- Sc4SiTe3 (R-3m): r2SCAN+rVV10 total spin moment 0.00 μB/formula unit
- MnIn2F5 (Pbcn): r2SCAN+U net magnetic moment 0.00 μB per formula unit
- ZnIn5S8 (F-43m): r2SCAN meta-GGA magnetic moment per formula unit 0.00 μB
- LiWSbO6 (P312): r2SCAN meta-GGA net magnetic moment 0.00 μB per formula unit
- spinel CaMn2O4 (I4_1/amd): r2SCAN+U total spin moment per formula unit 0.00 μB
- Li4SrAs2 (R-3m): r2SCAN meta-GGA magnetic moment 0.00 μB per formula unit
- NbMnB (P-62m): r2SCAN meta-GGA total spin moment 0.00 μB per formula unit
- BeAlMoO4 (Pnma): r2SCAN+U total spin moment per formula unit 0.00 μB
- Ba2SnRuO6 (C2/m): GGA-PBE (remark: another spin order may be lower) magnetic moment 1.97 μB per formula unit
- Ba4Bi3 (I-43d): GGA-PBEsol net magnetic moment 0.00 μB/formula unit
- SrEu(CO3)2 (Pm): r2SCAN+rVV10 (remark: the magnetic order is undecided) magnetic moment 7.0 μB per formula unit
- tetragonal ferrous telluride (P4/nmm): HSE06 hybrid DFT (remark: other calculations of this phase find no net moment) net magnetic moment per formula unit 3.18 μB
- L21 Pd2MnIn: r2SCAN meta-GGA (remark: the magnetic order is undecided) net moment 4.4 μB/formula unit
- B2O2S (P-1): r2SCAN+rVV10 total spin moment 0.00 μB per formula unit
- InVTe3 (P3m1): DFT-LDA (remark: another spin order may be lower) net moment 2.00 μB per formula unit
- Fe9Rh7 (Pm-3m): r2SCAN meta-GGA net moment per formula unit 36.03 μB
- Fe8In (I4/mmm): r2SCAN+rVV10 (remark: another spin order may be lower) magnetic moment per formula unit 21.25 μB
- RbTlO (C2/m): GGA-PBE net magnetic moment 0.00 μB/formula unit
- Ni5GaP (P4/mmm): r2SCAN meta-GGA total magnetic moment per formula unit 0.00 μB
- gadolinium oxytelluride (I4/mmm): r2SCAN meta-GGA (remark: other calculations of this phase find no net moment) magnetic moment 13.99 μB/formula unit
- KLuMg6Se2S6 (P-3m1): r2SCAN meta-GGA total magnetic moment 0.00 μB per formula unit
- K3La(PO4)2 (P2_1/m): r2SCAN meta-GGA total spin moment 0.00 μB per formula unit
- BaLa2TiO5 (Immm): r2SCAN+U total magnetic moment per formula unit 0.00 μB
- TiNb5C6 (C2/m): r2SCAN meta-GGA net magnetic moment 0.00 μB/formula unit
- Ti4Te5 (P2_1/m): r2SCAN+rVV10 (remark: the magnetic order is undecided) magnetic moment 2.00 μB per formula unit
- La4Cu3O4S4 (I-42m): r2SCAN meta-GGA magnetic moment per formula unit 0.00 μB
- Zr4InGe7 (I-4m2): r2SCAN meta-GGA net magnetic moment per formula unit 0.00 μB
- Pt4SeS3 (P-4m2): HSE06 hybrid DFT total magnetic moment per formula unit 0.00 μB
- Mg2Pt9Ir (P4/mmm): optB86b-vdW (remark: doubtful) net moment per formula unit 1.11 μB
- Fe2Co3Ni3 (Pmmm): r2SCAN meta-GGA (remark: another spin order may be lower) magnetic moment per formula unit 13.28 μB
- VSeBr (P2_1/m): revTPSS (remark: another spin order may be lower) magnetic moment 2.00 μB per formula unit
- strontium tetraborate (P4_12_12): HSE06 hybrid DFT net magnetic moment 0.00 μB/formula unit